When InGa3P3Bi (space group R3m) is calculated with GFN1-xTB (tight binding), the volume of the conventional unit cell (hexagonal axes) is 629.3 Å³ and the number of formula units Z is 3.
When Ta5W (space group Cmmm) is calculated with PET-OMAD-S (machine-learned potential), the volume of the conventional unit cell is 207.5 Å³, the number of atoms in the cell is 12 and the volume per atom is 17.30 Å³.
We ran r²SCAN+rVV10 on Li2SrZrCl8 (space group P-1) and found that its volume of the conventional unit cell (12 atoms) is 311.0 Å³.
When ScCu2InO4 (space group P-3m1) is calculated with MACE-MPA-0 (machine-learned potential), the volume of the conventional unit cell is 109.9 Å³, the number of atoms in the cell is 8 and the volume per atom is 13.73 Å³.